DFT results

DFT (r2SCAN) predicts that NiCu₂Zn in P4/mmm has a phonon-limited basal-plane resistivity at 300 K of 3.241 μΩ-cm, a ρc (phonon-limited, 300 K) of 7.291 μΩ-cm, a total EPC strength λ of 0.116 and an electronic mean free path ℓ at 300 K of 29.58 nm. DFT (r2SCAN) gives Cu₃Ag₃Al₂ in P6̄2m (on the lattice of Au3Ag3Al2) a phonon-limited basal-plane resistivity at 300 K of 18.66 μΩ-cm, a ρc (phonon-limited, 300 K) of 12.10 μΩ-cm, a total EPC strength λ of 0.376 and an electronic mean free path ℓ at 300 K of 11.19 nm. DFT (r2SCAN) predicts that YIrCoSi₂ in I4̄m2 (on the lattice of CaIrCoSi2) has a phonon-limited basal-plane resistivity at 300 K of 20.68 μΩ-cm, a ρc (phonon-limited, 300 K) of 9.508 μΩ-cm, a total EPC strength λ of 0.223 and an electronic mean free path ℓ at 300 K of 12.14 nm. DFT (r2SCAN) gives CaScCu₂Si₂ in P3̄m1 (on the lattice of CaScCu2Ga2) a phonon-limited basal-plane resistivity at 300 K of 18.29 μΩ-cm, a ρc (phonon-limited, 300 K) of 86.81 μΩ-cm, a total EPC strength λ of 0.225 and an electronic mean free path ℓ at 300 K of 11.82 nm. DFT (r2SCAN) gives Zr₃Cu₄Si₂ in P6̄2m (remark: doubtful) a phonon-limited basal-plane resistivity at 300 K of 81.90 μΩ-cm, a ρc (phonon-limited, 300 K) of 66.56 μΩ-cm, a total EPC strength λ of 0.321 and an electronic mean free path ℓ at 300 K of 4.840 nm. DFT (PBEsol) predicts that VPd₂Zn in P4/mmm (on the lattice of VPd2Au) has a phonon-limited basal-plane resistivity at 300 K of 23.88 μΩ-cm, a ρc (phonon-limited, 300 K) of 16.15 μΩ-cm and an electronic mean free path ℓ at 300 K of 7.109 nm. DFT (r2SCAN) gives V₂PdN in R3m a phonon-limited basal-plane resistivity at 300 K of 23.51 μΩ-cm, a ρc (phonon-limited, 300 K) of 44.56 μΩ-cm, a total EPC strength λ of 0.372 and an electronic mean free path ℓ at 300 K of 4.853 nm. DFT (PBEsol) gives NbZn₂Ag in P4/mmm (on the lattice of NbAu2Ag) a phonon-limited basal-plane resistivity at 300 K of 16.44 μΩ-cm, a ρc (phonon-limited, 300 K) of 29.82 μΩ-cm, a total EPC strength λ of 0.481 and an electronic mean free path ℓ at 300 K of 6.595 nm.